Computed values

Am(SO4)(OH) [P2_1/c, #14]
functional: DFT (r2SCAN)
quadrupole coupling size (S): 2.52 MHz
highest NQR line (S): 1.31 MHz

BaAu2SiSeS3 [P1, #1]
functional: r2SCAN and r2SCAN+rVV10
largest Pockels coefficient: 6.25 pm/V
largest n3r: 90.5 pm/V
largest n3r over the permittivity along the field: 7.11 pm/V

ordered SrHf0.5Zr0.5P2 [Cmmm, #65], P2/m order with 62% unlike pairs
functional: DFT (r2SCAN)
volume: 22.4 Å³/atom

ordered CeOBr0.75Cl0.25 [Amm2, #38]
functional: r2SCAN+rVV10 shifted to the HSE06 gap
refractive index at 589 nm (along a): 2.00
refractive index at 589 nm (along b): 1.99
refractive index at 589 nm (along c): 1.95

Cu2C2N3H2Br2 [C2/c, #15]
functional: hybrid DFT (HSE06)
sizes of the largest moments within atomic spheres (Cu): 0.64 μB

CuGeAsSe [Pmn2_1, #31], temperature: 300
functional: hybrid DFT (HSE06)
share of the heat-carrying phonons' scattering that is by four-phonon collisions at 300 K by the Boltzmann equation in HSE06: 13.1 %
free path beyond which half of the heat is carried at 300 K by the Boltzmann equation in HSE06: 163.5 nm

Bi2Sn6Se9 [Cmcm]
functional: hybrid DFT (HSE06)
computed least direct gap: 0.35 eV

body-centered orthorhombic beryllium hydride
functional: DFT (r2SCAN)
rms displacement along one axis at 298 K (Be): 0.109 Å
rms displacement along one axis at 298 K (H): 0.170 Å